Simulation summary

HSE06 predicts that K4(O2)F2 (C2/m) has a calculated direct band gap of 4.01 eV.
HSE06 predicts that K₃SmDy₂S₆ (C2/m) (remark: 4f levels left out) has a calculated direct band gap of 3.59 eV.
HSE06 predicts that C₁₁H₁₂ClNO₃ (P-1) has a calculated direct band gap of 3.61 eV and a calculated fundamental gap including spin–orbit effects of 3.55 eV.
HSE06 predicts that KBN₂H₆ (P2₁) has a calculated direct band gap of 5.99 eV and a calculated fundamental gap including spin–orbit effects of 5.99 eV.
GW (G₀W₀@r²SCAN) gives RhF₃ (R-3c) a calculated direct band gap of 2.99 eV, a QP weight at the VBM of 0.67, a CBM quasiparticle weight Z of 0.69, a calculated fundamental gap including spin–orbit effects of 2.88 eV and a calculated minimum direct band gap with spin-orbit coupling of 2.95 eV.
HSE06 predicts that MgCdS₂ (P4/mmm) has a calculated direct band gap of 2.49 eV and a calculated fundamental gap including spin–orbit effects of 1.23 eV.
HSE06 gives C₁₃H₉FO₃ (P-1) a calculated direct band gap of 4.13 eV and a calculated fundamental gap including spin–orbit effects of 4.02 eV.
PBE0 gives pyrite-type PtAs₂ (single point on the r2SCAN geometry) a calculated direct band gap of 1.95 eV.